formula & space group & theory & monolayer electron affinity [eV] & monolayer thickness excluding van der Waals radii [Å] & centre-to-centre layer separation in the crystal [Å] & min. interlayer contact length [Å] \\
\hline
AgAuF4 & C2/c & r2SCAN+rVV10 & 5.55 & 2.06 & 3.33 & 2.66 \\